Calculated properties

Task: estimate the DFT (r2SCAN) result for RbZr2(PO4)3 (space group R-3c).
Answer: ν of the strongest IR band 1001 cm^-1, integrated molar absorption coefficient of the strongest IR band 9067 km/mol, total infrared intensity 21531 km/mol and max. polar LO freq. 1217 cm^-1

Q: What does r²SCAN+U give for Nb2VO5 (space group Cc, No. 9)?
A: The calculated minimum direct energy gap is 0.57 eV.

Q: What does HSE06+SOC give for p-type conduction in MgCd2O3 (space group P-3m1, No. 164)?
A: The Seebeck coefficient (1e+18 cm⁻³ doping, 600 K) is 845 uV/K, the Seebeck coefficient (1e+19 cm⁻³ doping, 600 K) is 646 uV/K, the Seebeck coefficient (1e+20 cm⁻³ doping, 600 K) is 448 uV/K and the Seebeck coefficient (1e+21 cm⁻³ doping, 600 K) is 251 uV/K.

Task: estimate the r²SCAN+U result for Rb2TlCo2F7 (space group Imm2, No. 44).
Answer: ⟨μ_spin(Co)⟩ including induced moments 3 μ_B